beta-Y2NCl3 by PBEsol -> static k value 8.5
HfAg2Cl2Br4 (C2/m) by PBEsol -> static k value 10.2
praseodymium formate (R3m) by r2SCAN -> static k value 6.7
rhombohedral alite (tricalcium silicate) by r2SCAN -> static k value 9.6